Simulation summary

MACE-MPA-0 (machine-learned potential) gives strontium copper germanide (SrCu3Ge2) (space group C2/m) a unit cell volume of 436.7 Å³ and a number of formula units Z of 4.

CHGNet 0.3.0 (machine-learned potential) gives rock salt chromium(III) nitride (remark: not the ground state) a unit cell volume of 71.96 Å³, a number of atoms in the cell of 8 and a volume per atom of 8.996 Å³.

r²SCAN+rVV10 gives thallium gallium selenide (TlGaSe3) (space group P2_1/c) a conventional cell volume of 568.0 Å³ and a number of formula units Z of 4.

PBE gives lutetium gallium oxide (LuGaO3) (space group R3c) a cell volume V (hexagonal axes, Z = 6) of 353.8 Å³.

r²SCAN gives NbBGe2 (space group P3m1) a unit cell volume of 68.68 Å³ and a number of atoms in the cell of 4.

SCAN+rVV10 gives Y2Au2SiGe (space group Cm) a conventional cell volume (24 atoms) of 487.1 Å³.

HSE06 gives cobalt gallium boride (Co3Ga2B2) (space group Cmmm) a unit-cell volume (Z = 2) of 135.0 Å³.

r²SCAN gives FeCu3 (space group P4/mmm) a cell volume V (4 atoms) of 46.48 Å³ and a volume per atom of 11.62 Å³.

PBEsol predicts that chromatite (calcium chromate(VI)) has a cell volume V of 324.8 Å³ and a number of formula units Z of 4.

r²SCAN+U gives Ba3CrO5 (space group I4/mcm) a volume of the conventional unit cell of 622.1 Å³ and a number of formula units Z of 4.

PET-MAD-S 1.6 (machine-learned potential) predicts that WRuCu2 intermetallic (space group Cmcm) has a unit cell volume of 211.8 Å³ and a number of formula units Z of 4.

r²SCAN predicts that V4Mo3Al intermetallic (space group P4/mmm) has a cell volume (8 atoms) of 114.6 Å³.

PBEsol+D3(BJ) predicts that Al2Pb intermetallic (space group P-3m1) has a unit cell volume (Z = 1) of 62.87 Å³ and a volume per atom of 20.96 Å³.

r²SCAN predicts that Cd5Se3Te2 (space group R-3m) has a unit-cell volume (hexagonal axes, 30 atoms) of 753.3 Å³.

r²SCAN gives lanthanum carbide (LaC4) (space group C2/m) a cell volume of 254.8 Å³ and a number of formula units Z of 4.

vdW-DF-cx predicts that CsCl-type lithium auride (space group Pm-3m) has a cell volume V of 29.30 Å³, a number of formula units Z of 1 and a volume per atom of 14.65 Å³.

PBE+D3(BJ) predicts that w-BN (space group P63mc) has a unit cell volume of 23.60 Å³ and a number of formula units Z of 2.

EAM (force field) predicts that W2Ta3Ni intermetallic (space group P4/mmm) has a unit-cell volume of 96.78 Å³ and a number of atoms in the cell of 6.

PBEsol gives SrTa2Sb2O11 (space group Cm) a volume of the conventional unit cell of 495.8 Å³, a number of atoms in the cell of 32 and a volume per atom of 15.49 Å³.

r²SCAN+rVV10 predicts that platinum gallium tantalum telluride (PtGaTaTe5) (space group P31m) has a conventional cell volume (Z = 6) of 1322 Å³.

PET-OMat-S (machine-learned potential) gives TiS (space group P63/mmc) a unit-cell volume (Z = 2) of 59.07 Å³.

r²SCAN predicts that rhenium osmium gallium germanide (ReOs2GaGe4) (space group P-4n2) has a unit cell volume of 485.4 Å³ and a number of formula units Z of 4.

PBE+U predicts that ScSbNi2O6 (space group R3) has a cell volume V (hexagonal axes, 30 atoms) of 335.4 Å³.

PET-MAD-S 1.6 (machine-learned potential) predicts that potassium sodium chloride (K2Na3Cl5) (space group I4/mmm) has a volume of the unit cell of 519.5 Å³ and a number of atoms in the cell of 20.

r²SCAN predicts that tungsten rhenium iridium boride (WReIrB6) (space group Cm) has a cell volume V (Z = 2) of 167.6 Å³ and a volume per atom of 9.310 Å³.

PBEsol gives cubic cadmium thioindate a unit cell volume (Z = 8) of 1277 Å³.

HISS gives Co2Al2SiGe (space group Imma) a volume of the conventional unit cell of 325.0 Å³ and a number of formula units Z of 4.

r²SCAN+rVV10 predicts that Rb8O3Br2 (space group P6_3mc) has a unit-cell volume of 977.9 Å³, a number of atoms in the cell of 26 and a volume per atom of 37.61 Å³.

PBEsol predicts that nickel niobium sulfide (NiNbS2) (space group P6_3mc) has a unit cell volume of 121.8 Å³ and a number of atoms in the cell of 8.

r²SCAN gives Cs2B2S3O13 (space group P21/c) a conventional cell volume of 1211 Å³ and a number of formula units Z of 4.

PBEsol gives Be2Hf intermetallic (space group P6/mmm) a volume of the unit cell of 38.51 Å³ and a number of atoms in the cell of 3.

PET-OMat-S (machine-learned potential) gives Fe2Ni intermetallic (space group C2/m) a unit-cell volume of 136.9 Å³ and a number of atoms in the cell of 12.